When Be2(BH4)F3 (space group P-1) is calculated with r2SCAN+rVV10, the conventional cell volume is 191.2 Å³, the number of atoms in the cell is 20 and the volume per atom is 9.560 Å³.
When Pt3SSe3Te2 (space group P3m1) is calculated with PBE+D3(BJ), the conventional cell volume (Z = 1) is 187.1 Å³.
We ran GGA-PBE on LiCeMg (space group P63/mmc) and found that its conventional cell volume is 148.0 Å³ and its number of formula units Z is 2.
We ran PET-MAD-S 1.6 (machine-learned potential) on Mg2ZnCd3Se3Te3 (space group Cm) and found that its conventional cell volume (24 atoms) is 721.4 Å³.
When Ni3Cd (space group I4/mmm) is calculated with GGA-PBEsol, the conventional cell volume (8 atoms) is 98.99 Å³ and the volume per atom is 12.37 Å³.
When Sr2Se3 (space group I4_1md) is calculated with LDA, the conventional cell volume is 518.1 Å³ and the number of formula units Z is 4.
We ran SevenNet-0 (machine-learned potential) on U2Ni3Al (space group P6_3/mmc) and found that its conventional cell volume (Z = 2) is 183.8 Å³ and its volume per atom is 15.32 Å³.
We ran r2SCAN+rVV10 on Ba2TeCl2 (space group P-3m1) and found that its conventional cell volume (5 atoms) is 183.1 Å³.